Compound & Symmetry & Functional & Conventional cell volume [Å³] & Number of atoms in the cell \\
\hline
In$_2$GaFe$_3$ & P4/mmm & MACE-MPA-0 (machine-learned potential) & 91.96 & 6 \\